Calculated properties

Sc₂BeBSe (P6̄m2, no. 187) / r2SCAN meta-GGA / mass density 4.16 g/cm³ / decomposition energy (negative if stable) 69 meV atom⁻¹ / cohesive energy per atom 5.13 eV/atom / D(EF) 0.51 per eV per atom
KPrCr2O8 (P-3m1) / r2SCAN meta-GGA / enthalpy of formation -2.34 eV/atom